Calculated properties

Crystal, Space group, Method, Remark, Result, observed
monoclinic AgSnSbTe3, "P21/m, monoclinic", r²SCAN+SOC, -, valence spin splitting 0.00 meV; valence spin splitting coefficient α 0.00 eV Å; conduction spin splitting 0.00 meV; conduction spin splitting coefficient α 0.00 eV Å, -
hexagonal CsZnAs, "P-6m2, hexagonal", PBEsol, -, lowest optical phonon at the zone centre (negative if imaginary) 60.24 cm⁻¹, -
orthorhombic Ca2Cu2Ge3, "Cmcm, orthorhombic", r2SCAN, -, mean Bader charge (Ca) 1.37 e; mean Bader charge (Cu) -0.18 e; mean Bader charge (Ge) -0.80 e, -
trigonal HfTiSnC, "P-3m1, trigonal", r2SCAN, "metallic, and in good metals electrons carry most of the heat", bulk over shear modulus 1.58; longitudinal sound speed 5.33 km/s; transverse sound speed 3.12 km/s; mean sound speed 3.46 km/s; Debye temperature 408 K; minimum lattice thermal conductivity 1.0 W/(m K), -
monoclinic Ba2GeSb2, "C2/m, monoclinic", r²SCAN+rVV10, -, absorption of a small sphere in water (400 to 700 nm) 12 μm²/μm³; absorption of a small sphere in water (700 to 1350 nm) 2.9 μm²/μm³, -
cubic ScPt3(100) on top of cubic RbCl(100), -, r²SCAN+rVV10 with HSE06 band edges, this method failed a lab check: a barrier's change between two metals on one substrate, electron barrier 2.57 eV; hole barrier 3.73 eV, -
hexagonal Nd3CuSnS7, "P63, hexagonal", r2SCAN, 4f levels left out, energy above hull 0.0 meV/atom; density 5.08 g/cm³; formation energy with spin-orbit coupling -1.688 eV/atom, "density = 5.267 g/cm³ (hexagonal, calculated from X-ray cell)"
tetragonal Pd9Pt2Bi, "P4/mmm, tetragonal", r2SCAN, -, field gradient Vzz (Bi) -3.89 ×10²¹ V/m²; field gradient's asymmetry (Bi) 0.00; quadrupole coupling size (Bi) 39.7 MHz; highest NQR line (Bi) 6.62 MHz, -